Within r²SCAN, Ag2BeGeSe4 (#82) is found to have a vibrational Helmholtz free energy at 50 K of 31 meV per atom, a vibrational Helmholtz free energy at 100 K of 25 meV per atom, a vibrational Helmholtz free energy at 200 K of 1 meV per atom, a vibrational Helmholtz free energy at 298 K of -33 meV per atom, a vibrational Helmholtz free energy at 600 K of -180 meV per atom and a vibrational Helmholtz free energy at 1000 K of -434 meV per atom.
KZn4(BO3)3 (#13) was studied in r²SCAN, where its vibrational Helmholtz free energy at 50 K equals 87 meV per atom, its vibrational Helmholtz free energy at 100 K equals 85 meV per atom, its vibrational Helmholtz free energy at 200 K equals 74 meV per atom, its vibrational Helmholtz free energy at 298 K equals 56 meV per atom, its vibrational Helmholtz free energy at 600 K equals -30 meV per atom and its vibrational Helmholtz free energy at 1000 K equals -196 meV per atom.
LiAg3O2 (#72) was studied in r²SCAN, where its vibrational Helmholtz free energy at 50 K equals 44 meV per atom, its vibrational Helmholtz free energy at 100 K equals 40 meV per atom, its vibrational Helmholtz free energy at 200 K equals 22 meV per atom, its vibrational Helmholtz free energy at 298 K equals -5 meV per atom, its vibrational Helmholtz free energy at 600 K equals -129 meV per atom and its vibrational Helmholtz free energy at 1000 K equals -350 meV per atom.
NiP2O7 (#4) was studied in r²SCAN+U, where its vibrational Helmholtz free energy at 50 K equals 99 meV per atom, its vibrational Helmholtz free energy at 100 K equals 98 meV per atom, its vibrational Helmholtz free energy at 200 K equals 92 meV per atom, its vibrational Helmholtz free energy at 298 K equals 81 meV per atom, its vibrational Helmholtz free energy at 600 K equals 17 meV per atom and its vibrational Helmholtz free energy at 1000 K equals -118 meV per atom.
C5HF4N (#62) was studied in r²SCAN+rVV10, where its vibrational Helmholtz free energy at 50 K equals 141 meV per atom, its vibrational Helmholtz free energy at 100 K equals 139 meV per atom, its vibrational Helmholtz free energy at 200 K equals 130 meV per atom, its vibrational Helmholtz free energy at 298 K equals 116 meV per atom, its vibrational Helmholtz free energy at 600 K equals 50 meV per atom and its vibrational Helmholtz free energy at 1000 K equals -83 meV per atom.
Within r²SCAN+rVV10, Pr2Br5 (#11) is found to have a vibrational Helmholtz free energy at 50 K of 20 meV per atom, a vibrational Helmholtz free energy at 100 K of 13 meV per atom, a vibrational Helmholtz free energy at 200 K of -14 meV per atom, a vibrational Helmholtz free energy at 298 K of -54 meV per atom, a vibrational Helmholtz free energy at 600 K of -218 meV per atom and a vibrational Helmholtz free energy at 1000 K of -496 meV per atom.
Dy2OS2 (Pnma) was studied in r²SCAN, where its vibrational Helmholtz free energy at 50 K equals 42 meV per atom, its vibrational Helmholtz free energy at 100 K equals 39 meV per atom, its vibrational Helmholtz free energy at 200 K equals 23 meV per atom, its vibrational Helmholtz free energy at 298 K equals -2 meV per atom, its vibrational Helmholtz free energy at 600 K equals -120 meV per atom and its vibrational Helmholtz free energy at 1000 K equals -335 meV per atom.
YB12 (Fm-3m) was studied in r²SCAN, where its vibrational Helmholtz free energy at 50 K equals 116 meV per atom, its vibrational Helmholtz free energy at 100 K equals 116 meV per atom, its vibrational Helmholtz free energy at 200 K equals 113 meV per atom, its vibrational Helmholtz free energy at 298 K equals 107 meV per atom, its vibrational Helmholtz free energy at 600 K equals 61 meV per atom and its vibrational Helmholtz free energy at 1000 K equals -47 meV per atom.
ordered ZnGe0.5Si0.5As2 (#82) was studied in r²SCAN, where its vibrational Helmholtz free energy at 50 K equals 36 meV per atom, its vibrational Helmholtz free energy at 100 K equals 32 meV per atom, its vibrational Helmholtz free energy at 200 K equals 15 meV per atom, its vibrational Helmholtz free energy at 298 K equals -12 meV per atom, its vibrational Helmholtz free energy at 600 K equals -139 meV per atom and its vibrational Helmholtz free energy at 1000 K equals -365 meV per atom.
Na4Al3Ge3O12I (#218) was studied in r²SCAN, where its vibrational Helmholtz free energy at 50 K equals 72 meV per atom, its vibrational Helmholtz free energy at 100 K equals 70 meV per atom, its vibrational Helmholtz free energy at 200 K equals 59 meV per atom, its vibrational Helmholtz free energy at 298 K equals 40 meV per atom, its vibrational Helmholtz free energy at 600 K equals -51 meV per atom and its vibrational Helmholtz free energy at 1000 K equals -225 meV per atom.
Cu2SnSeS2 (Cmc21) was studied in r²SCAN, where its vibrational Helmholtz free energy at 50 K equals 31 meV per atom, its vibrational Helmholtz free energy at 100 K equals 26 meV per atom, its vibrational Helmholtz free energy at 200 K equals 5 meV per atom, its vibrational Helmholtz free energy at 298 K equals -27 meV per atom, its vibrational Helmholtz free energy at 600 K equals -167 meV per atom and its vibrational Helmholtz free energy at 1000 K equals -412 meV per atom.
Within r²SCAN, Li3Ga(BO3)2 (#2) is found to have a vibrational Helmholtz free energy at 50 K of 99 meV per atom, a vibrational Helmholtz free energy at 100 K of 98 meV per atom, a vibrational Helmholtz free energy at 200 K of 92 meV per atom, a vibrational Helmholtz free energy at 298 K of 81 meV per atom, a vibrational Helmholtz free energy at 600 K of 16 meV per atom and a vibrational Helmholtz free energy at 1000 K of -121 meV per atom.
AgAl3As2Te2 (#115) was studied in r²SCAN+rVV10, where its vibrational Helmholtz free energy at 50 K equals 34 meV per atom, its vibrational Helmholtz free energy at 100 K equals 29 meV per atom, its vibrational Helmholtz free energy at 298 K equals -23 meV per atom, its vibrational Helmholtz free energy at 600 K equals -160 meV per atom and its vibrational Helmholtz free energy at 1000 K equals -400 meV per atom.
CdAl4Sb4S (#160) was studied in r²SCAN+rVV10, where its vibrational Helmholtz free energy at 50 K equals 35 meV per atom, its vibrational Helmholtz free energy at 100 K equals 31 meV per atom, its vibrational Helmholtz free energy at 200 K equals 11 meV per atom, its vibrational Helmholtz free energy at 298 K equals -19 meV per atom, its vibrational Helmholtz free energy at 600 K equals -153 meV per atom and its vibrational Helmholtz free energy at 1000 K equals -389 meV per atom.
PdP3O9 (#2) was studied in r²SCAN, where its vibrational Helmholtz free energy at 50 K equals 98 meV per atom, its vibrational Helmholtz free energy at 100 K equals 97 meV per atom, its vibrational Helmholtz free energy at 200 K equals 90 meV per atom, its vibrational Helmholtz free energy at 298 K equals 77 meV per atom, its vibrational Helmholtz free energy at 600 K equals 8 meV per atom and its vibrational Helmholtz free energy at 1000 K equals -134 meV per atom.
AgZnIrF6 (#163) was studied in r²SCAN, where its vibrational Helmholtz free energy at 50 K equals 47 meV per atom, its vibrational Helmholtz free energy at 100 K equals 43 meV per atom, its vibrational Helmholtz free energy at 200 K equals 28 meV per atom, its vibrational Helmholtz free energy at 298 K equals 3 meV per atom, its vibrational Helmholtz free energy at 600 K equals -112 meV per atom and its vibrational Helmholtz free energy at 1000 K equals -323 meV per atom.
Within r²SCAN, ZnSeF (#5) is found to have a vibrational Helmholtz free energy at 50 K of 35 meV per atom, a vibrational Helmholtz free energy at 100 K of 30 meV per atom, a vibrational Helmholtz free energy at 200 K of 10 meV per atom, a vibrational Helmholtz free energy at 298 K of -21 meV per atom, a vibrational Helmholtz free energy at 600 K of -157 meV per atom and a vibrational Helmholtz free energy at 1000 K of -396 meV per atom.
Within r²SCAN, SrRuF6 (#2) is found to have a vibrational Helmholtz free energy at 50 K of 51 meV per atom, a vibrational Helmholtz free energy at 100 K of 49 meV per atom, a vibrational Helmholtz free energy at 200 K of 35 meV per atom, a vibrational Helmholtz free energy at 298 K of 12 meV per atom, a vibrational Helmholtz free energy at 600 K of -96 meV per atom and a vibrational Helmholtz free energy at 1000 K of -296 meV per atom.
NiPdO3 (#148) was studied in r²SCAN+U, where its vibrational Helmholtz free energy at 50 K equals 72 meV per atom, its vibrational Helmholtz free energy at 100 K equals 71 meV per atom, its vibrational Helmholtz free energy at 200 K equals 65 meV per atom, its vibrational Helmholtz free energy at 298 K equals 52 meV per atom, its vibrational Helmholtz free energy at 600 K equals -24 meV per atom and its vibrational Helmholtz free energy at 1000 K equals -179 meV per atom.
C7H7MnN7O (Cc) was studied in r²SCAN+rVV10, where its vibrational Helmholtz free energy at 50 K equals 183 meV per atom, its vibrational Helmholtz free energy at 100 K equals 181 meV per atom, its vibrational Helmholtz free energy at 200 K equals 174 meV per atom, its vibrational Helmholtz free energy at 298 K equals 162 meV per atom, its vibrational Helmholtz free energy at 600 K equals 105 meV per atom and its vibrational Helmholtz free energy at 1000 K equals -11 meV per atom.
Within r²SCAN+rVV10, AuGaSe2 (#84) is found to have a vibrational Helmholtz free energy at 50 K of 24 meV per atom, a vibrational Helmholtz free energy at 100 K of 17 meV per atom, a vibrational Helmholtz free energy at 200 K of -11 meV per atom, a vibrational Helmholtz free energy at 298 K of -49 meV per atom, a vibrational Helmholtz free energy at 600 K of -210 meV per atom and a vibrational Helmholtz free energy at 1000 K of -483 meV per atom.
scheelite ScVO4 was studied in r²SCAN, where its vibrational Helmholtz free energy at 50 K equals 75 meV per atom, its vibrational Helmholtz free energy at 100 K equals 74 meV per atom, its vibrational Helmholtz free energy at 200 K equals 67 meV per atom, its vibrational Helmholtz free energy at 298 K equals 53 meV per atom, its vibrational Helmholtz free energy at 600 K equals -24 meV per atom and its vibrational Helmholtz free energy at 1000 K equals -181 meV per atom.
NiPtIrO6 (P-31c) was studied in r²SCAN+U, where its vibrational Helmholtz free energy at 50 K equals 72 meV per atom, its vibrational Helmholtz free energy at 100 K equals 70 meV per atom, its vibrational Helmholtz free energy at 200 K equals 62 meV per atom, its vibrational Helmholtz free energy at 298 K equals 47 meV per atom, its vibrational Helmholtz free energy at 600 K equals -33 meV per atom and its vibrational Helmholtz free energy at 1000 K equals -194 meV per atom.
Within r²SCAN+rVV10, Ca5SnTe6 (#12) is found to have a vibrational Helmholtz free energy at 50 K of 21 meV per atom, a vibrational Helmholtz free energy at 100 K of 14 meV per atom, a vibrational Helmholtz free energy at 200 K of -12 meV per atom, a vibrational Helmholtz free energy at 298 K of -50 meV per atom, a vibrational Helmholtz free energy at 600 K of -211 meV per atom and a vibrational Helmholtz free energy at 1000 K of -485 meV per atom.
Sr2MnZrS5 (#36) was studied in r²SCAN, where its vibrational Helmholtz free energy at 50 K equals 34 meV per atom, its vibrational Helmholtz free energy at 100 K equals 30 meV per atom, its vibrational Helmholtz free energy at 200 K equals 12 meV per atom, its vibrational Helmholtz free energy at 298 K equals -17 meV per atom, its vibrational Helmholtz free energy at 600 K equals -147 meV per atom and its vibrational Helmholtz free energy at 1000 K equals -379 meV per atom.
MgGaF5 (#19) was studied in r²SCAN, where its vibrational Helmholtz free energy at 50 K equals 59 meV per atom, its vibrational Helmholtz free energy at 100 K equals 57 meV per atom, its vibrational Helmholtz free energy at 200 K equals 48 meV per atom, its vibrational Helmholtz free energy at 298 K equals 31 meV per atom, its vibrational Helmholtz free energy at 600 K equals -61 meV per atom and its vibrational Helmholtz free energy at 1000 K equals -238 meV per atom.
Within r²SCAN, LaZnF5 (#15) is found to have a vibrational Helmholtz free energy at 50 K of 41 meV per atom, a vibrational Helmholtz free energy at 100 K of 38 meV per atom, a vibrational Helmholtz free energy at 200 K of 21 meV per atom, a vibrational Helmholtz free energy at 298 K of -5 meV per atom, a vibrational Helmholtz free energy at 600 K of -126 meV per atom and a vibrational Helmholtz free energy at 1000 K of -344 meV per atom.
ordered Sr0.2Ca0.8Se (#12) was studied in r²SCAN+rVV10, where its vibrational Helmholtz free energy at 50 K equals 27 meV per atom, its vibrational Helmholtz free energy at 100 K equals 23 meV per atom, its vibrational Helmholtz free energy at 200 K equals 3 meV per atom, its vibrational Helmholtz free energy at 298 K equals -29 meV per atom, its vibrational Helmholtz free energy at 600 K equals -170 meV per atom and its vibrational Helmholtz free energy at 1000 K equals -416 meV per atom.
Within r²SCAN+rVV10, olivine-type Ca2SiSe4 is found to have a vibrational Helmholtz free energy at 50 K of 33 meV per atom, a vibrational Helmholtz free energy at 100 K of 28 meV per atom, a vibrational Helmholtz free energy at 200 K of 7 meV per atom, a vibrational Helmholtz free energy at 298 K of -23 meV per atom, a vibrational Helmholtz free energy at 600 K of -161 meV per atom and a vibrational Helmholtz free energy at 1000 K of -402 meV per atom.
Within r²SCAN, AgCuIn2S4 (#82) is found to have a vibrational Helmholtz free energy at 50 K of 32 meV per atom, a vibrational Helmholtz free energy at 100 K of 27 meV per atom, a vibrational Helmholtz free energy at 200 K of 6 meV per atom, a vibrational Helmholtz free energy at 298 K of -26 meV per atom, a vibrational Helmholtz free energy at 600 K of -166 meV per atom and a vibrational Helmholtz free energy at 1000 K of -410 meV per atom.
SrFeF5 (#15) was studied in r²SCAN+U, where its vibrational Helmholtz free energy at 50 K equals 46 meV per atom, its vibrational Helmholtz free energy at 100 K equals 43 meV per atom, its vibrational Helmholtz free energy at 200 K equals 28 meV per atom, its vibrational Helmholtz free energy at 298 K equals 4 meV per atom, its vibrational Helmholtz free energy at 600 K equals -109 meV per atom and its vibrational Helmholtz free energy at 1000 K equals -317 meV per atom.
Within r²SCAN+rVV10, BaLaAgTe2Se (Cmcm) is found to have a vibrational Helmholtz free energy at 50 K of 17 meV per atom, a vibrational Helmholtz free energy at 100 K of 9 meV per atom, a vibrational Helmholtz free energy at 200 K of -22 meV per atom, a vibrational Helmholtz free energy at 298 K of -64 meV per atom, a vibrational Helmholtz free energy at 600 K of -238 meV per atom and a vibrational Helmholtz free energy at 1000 K of -529 meV per atom.